Simulation summary

At the r2SCAN level, Ca2YZn3 [P4/mmm, tetragonal] shows a unit cell volume (6 atoms) of 142.4 Å³.